{"compound": "half-Heusler ScPtSb", "method": "a search for surface states (r2SCAN)", "remark": "may differ on a face or cut of like energy", "calculated semilocal surface band gap [eV]": 0.17}